Calculated properties

CaGaIn2 (P4/mmm) was studied in r2SCAN meta-GGA, where its energy above the convex hull equals 111 meV/atom, its cohesive energy equals 2.79 eV/atom, its D(E_F) equals 0.39 per eV per atom, its unrenormalized Sommerfeld coefficient γ_0 equals 3.72 mJ/(mol K²) and its density ρ equals 5.93 g cm⁻³.
Within r2SCAN meta-GGA, Sr2PdZn2 (C2/m) is found to have an energy above the convex hull of 8 meV/atom, a cohesive energy of 2.55 eV/atom, a D(E_F) of 0.59 per eV per atom, an unrenormalized Sommerfeld coefficient γ_0 of 6.95 mJ/(mol K²) and a density ρ of 5.24 g cm⁻³.
BaAu2InSe4 (I222) was studied in r2SCAN+rVV10, where its energy above the convex hull equals 55 meV/atom, its cohesive energy equals 3.75 eV/atom, its D(E_F) equals 0.30 per eV per atom, its unrenormalized Sommerfeld coefficient γ_0 equals 5.68 mJ/(mol K²), its density ρ equals 7.45 g cm⁻³ and its ΔE_f with SOC equals -0.825 eV/atom.
Bi2Ti4V (I4/mcm) was studied in r2SCAN meta-GGA, where its energy above the convex hull equals 0.0 meV/atom, its cohesive energy equals 4.21 eV/atom, its D(E_F) equals 0.85 per eV per atom, its unrenormalized Sommerfeld coefficient γ_0 equals 14.07 mJ/(mol K²), its density ρ equals 7.64 g cm⁻³ and its ΔE_f with SOC equals -0.195 eV/atom.
Cs8Au5I (I-4) was studied in r2SCAN meta-GGA, where its energy above the convex hull equals 26 meV/atom, its cohesive energy equals 2.20 eV/atom, its D(E_F) equals 0.84 per eV per atom, its unrenormalized Sommerfeld coefficient γ_0 equals 27.7 mJ/(mol K²), its density ρ equals 5.52 g cm⁻³ and its ΔE_f with SOC equals -0.461 eV/atom.
Au4Ba2Sr3 (P21/c) was studied in r2SCAN meta-GGA, where its energy above the convex hull equals 0.0 meV/atom, its cohesive energy equals 3.32 eV/atom, its D(E_F) equals 0.58 per eV per atom, its unrenormalized Sommerfeld coefficient γ_0 equals 12.33 mJ/(mol K²), its density ρ equals 7.44 g cm⁻³ and its ΔE_f with SOC equals -0.751 eV/atom.
AuPd9Te2 (P4/mmm) was studied in r2SCAN meta-GGA, where its energy above the convex hull equals 45 meV/atom, its cohesive energy equals 3.91 eV/atom, its D(E_F) equals 0.59 per eV per atom, its unrenormalized Sommerfeld coefficient γ_0 equals 16.7 mJ/(mol K²), its density ρ equals 11.98 g cm⁻³ and its ΔE_f with SOC equals -0.164 eV/atom.
Within r2SCAN+rVV10, Au3Pt3Te8 (R-3m) is found to have an energy above the convex hull of 99 meV/atom, a cohesive energy of 3.76 eV/atom, a D(E_F) of 0.45 per eV per atom, an unrenormalized Sommerfeld coefficient γ_0 of 14.7 mJ/(mol K²), a density ρ of 9.76 g cm⁻³ and a ΔE_f with SOC of -0.179 eV/atom.
Ga3Mg2Zn3 (Pmmm) was studied in r2SCAN meta-GGA, where its energy above the convex hull equals 80 meV/atom, its cohesive energy equals 2.09 eV/atom, its D(E_F) equals 0.29 per eV per atom, its unrenormalized Sommerfeld coefficient γ_0 equals 5.44 mJ/(mol K²) and its density ρ equals 5.68 g cm⁻³.
Within r2SCAN+U, FeO7P2 (P21/c) is found to have an energy above the convex hull of 105 meV/atom, a D(E_F) of 0.31 per eV per atom, an unrenormalized Sommerfeld coefficient γ_0 of 7.2 mJ/(mol K²) and a density ρ of 2.75 g cm⁻³.
AlHfZr2 (P4/mmm) was studied in r2SCAN meta-GGA, where its energy above the convex hull equals 96 meV/atom, its cohesive energy equals 5.54 eV/atom, its D(E_F) equals 0.98 per eV per atom, its unrenormalized Sommerfeld coefficient γ_0 equals 9.24 mJ/(mol K²), its density ρ equals 7.57 g cm⁻³ and its ΔE_f with SOC equals -0.213 eV/atom.
La4Pt7 (C222) was studied in r2SCAN meta-GGA, where its energy above the convex hull equals 2 meV/atom, its cohesive energy equals 6.23 eV/atom, its D(E_F) equals 0.53 per eV per atom, its unrenormalized Sommerfeld coefficient γ_0 equals 13.8 mJ/(mol K²), its density ρ equals 12.88 g cm⁻³ and its ΔE_f with SOC equals -1.136 eV/atom.
Within r2SCAN meta-GGA, Ca2Rh5InGa2 (P4/mbm) is found to have an energy above the convex hull of 23 meV/atom, a cohesive energy of 4.57 eV/atom, a D(E_F) of 0.39 per eV per atom, an unrenormalized Sommerfeld coefficient γ_0 of 9.1 mJ/(mol K²) and a density ρ of 8.24 g cm⁻³.
AgBaCl6Mn (P-31c) was studied in r2SCAN+U+rVV10, where its energy above the convex hull equals 90 meV/atom, its D(E_F) equals 0.21 per eV per atom, its unrenormalized Sommerfeld coefficient γ_0 equals 4.50 mJ/(mol K²) and its density ρ equals 3.68 g cm⁻³.
ordered LaMg0.5Zn1.5Pt (Cm) was studied in r2SCAN meta-GGA, where its energy above the convex hull equals 24 meV/atom, its cohesive energy equals 3.94 eV/atom, its D(E_F) equals 0.42 per eV per atom, its unrenormalized Sommerfeld coefficient γ_0 equals 3.96 mJ/(mol K²), its density ρ equals 8.82 g cm⁻³ and its ΔE_f with SOC equals -0.751 eV/atom.
Within r2SCAN meta-GGA, Ce2Li3MnS6 (C2/m) is found to have an energy above the convex hull of 36 meV/atom, a cohesive energy of 4.55 eV/atom, a D(E_F) of 0.83 per eV per atom, an unrenormalized Sommerfeld coefficient γ_0 of 23.5 mJ/(mol K²) and a density ρ of 3.72 g cm⁻³.
Ba3Rh4Sn4 (I-43m) was studied in r2SCAN meta-GGA, where its energy above the convex hull equals 3 meV/atom, its cohesive energy equals 4.39 eV/atom, its D(E_F) equals 0.51 per eV per atom, its unrenormalized Sommerfeld coefficient γ_0 equals 13.3 mJ/(mol K²), its density ρ equals 7.65 g cm⁻³ and its ΔE_f with SOC equals -0.667 eV/atom.
Within r2SCAN meta-GGA, NbNi3Au2 (Cmmm) is found to have an energy above the convex hull of 94 meV/atom, a cohesive energy of 4.63 eV/atom, a D(E_F) of 0.57 per eV per atom, an unrenormalized Sommerfeld coefficient γ_0 of 7.98 mJ/(mol K²), a density ρ of 13.21 g cm⁻³ and a ΔE_f with SOC of -0.119 eV/atom.
Within r2SCAN meta-GGA, MgPd9Ti2 (P4/mmm) is found to have an energy above the convex hull of 0.0 meV/atom, a cohesive energy of 4.62 eV/atom, a D(E_F) of 0.57 per eV per atom, an unrenormalized Sommerfeld coefficient γ_0 of 16.2 mJ/(mol K²) and a density ρ of 10 g cm⁻³.
Al16La2Pd9 (Immm) was studied in r2SCAN meta-GGA, where its energy above the convex hull equals 0.0 meV/atom, its cohesive energy equals 4.59 eV/atom, its D(E_F) equals 0.26 per eV per atom, its unrenormalized Sommerfeld coefficient γ_0 equals 16.5 mJ/(mol K²) and its density ρ equals 6.08 g cm⁻³.
As2Co4Hf (P42/mnm) was studied in r2SCAN meta-GGA, where its energy above the convex hull equals 73 meV/atom, its cohesive energy equals 4.77 eV/atom, its D(E_F) equals 0.34 per eV per atom, its unrenormalized Sommerfeld coefficient γ_0 equals 5.60 mJ/(mol K²), its density ρ equals 10.18 g cm⁻³ and its ΔE_f with SOC equals -0.335 eV/atom.
Within r2SCAN meta-GGA, La6Au5In (Immm) is found to have an energy above the convex hull of 65 meV/atom, a cohesive energy of 4.39 eV/atom, a D(E_F) of 0.72 per eV per atom, an unrenormalized Sommerfeld coefficient γ_0 of 20.4 mJ/(mol K²), a density ρ of 9.75 g cm⁻³ and a ΔE_f with SOC of -0.810 eV/atom.
Ga2LaRh (P21/m) was studied in r2SCAN meta-GGA, where its energy above the convex hull equals 55 meV/atom, its cohesive energy equals 4.58 eV/atom, its D(E_F) equals 0.51 per eV per atom, its unrenormalized Sommerfeld coefficient γ_0 equals 4.84 mJ/(mol K²) and its density ρ equals 7.88 g cm⁻³.
Within r2SCAN meta-GGA, Ca5AgGa4 (P4/mmm) is found to have an energy above the convex hull of 49 meV/atom, a cohesive energy of 2.90 eV/atom, a D(E_F) of 0.45 per eV per atom, an unrenormalized Sommerfeld coefficient γ_0 of 10.6 mJ/(mol K²) and a density ρ of 3.99 g cm⁻³.
Within r2SCAN meta-GGA, MgRu5Si2Zr2 (P4/mbm) is found to have an energy above the convex hull of 34 meV/atom, a cohesive energy of 6.02 eV/atom, a D(E_F) of 0.47 per eV per atom, an unrenormalized Sommerfeld coefficient γ_0 of 11.1 mJ/(mol K²) and a density ρ of 8.34 g cm⁻³.
Within r2SCAN meta-GGA, AgSc4Zr (P4/mmm) is found to have an energy above the convex hull of 59 meV/atom, a cohesive energy of 4.15 eV/atom, a D(E_F) of 0.91 per eV per atom, an unrenormalized Sommerfeld coefficient γ_0 of 12.90 mJ/(mol K²) and a density ρ of 4.56 g cm⁻³.
Within r2SCAN+rVV10, CaRhSr2 (Cmcm) is found to have an energy above the convex hull of 36 meV/atom, a cohesive energy of 3.16 eV/atom, a D(E_F) of 0.62 per eV per atom, an unrenormalized Sommerfeld coefficient γ_0 of 5.84 mJ/(mol K²) and a density ρ of 3.84 g cm⁻³.
Within r2SCAN meta-GGA, C15 HfW2 is found to have an energy above the convex hull of 0.0 meV/atom, a cohesive energy of 7.60 eV/atom, a D(E_F) of 0.36 per eV per atom, an unrenormalized Sommerfeld coefficient γ_0 of 2.55 mJ/(mol K²), a density ρ of 16.61 g cm⁻³ and a ΔE_f with SOC of -0.157 eV/atom. Measurements on it find a density of 16.8 g/cm³ (approximate).
HfZr2Ir (I-42m) was studied in r2SCAN meta-GGA, where its energy above the convex hull equals 33 meV/atom, its cohesive energy equals 6.79 eV/atom, its D(E_F) equals 0.96 per eV per atom, its unrenormalized Sommerfeld coefficient γ_0 equals 9.04 mJ/(mol K²), its density ρ equals 11.15 g cm⁻³ and its ΔE_f with SOC equals -0.582 eV/atom.
FeMnZr2 (P4/mmm) was studied in r2SCAN meta-GGA, where its energy above the convex hull equals 114 meV/atom, its cohesive energy equals 4.84 eV/atom, its D(E_F) equals 0.95 per eV per atom, its unrenormalized Sommerfeld coefficient γ_0 equals 8.96 mJ/(mol K²) and its density ρ equals 6.86 g cm⁻³.
Within r2SCAN meta-GGA, CuLa2Rh3Si4 (P-4m2) is found to have an energy above the convex hull of 88 meV/atom, a cohesive energy of 5.59 eV/atom, a D(E_F) of 0.67 per eV per atom, an unrenormalized Sommerfeld coefficient γ_0 of 15.9 mJ/(mol K²) and a density ρ of 7.21 g cm⁻³.
Within r2SCAN meta-GGA, AlFe2Pd5 (Pbam) is found to have an energy above the convex hull of 18 meV/atom, a cohesive energy of 4.56 eV/atom, a D(E_F) of 0.46 per eV per atom, an unrenormalized Sommerfeld coefficient γ_0 of 8.72 mJ/(mol K²) and a density ρ of 9.80 g cm⁻³.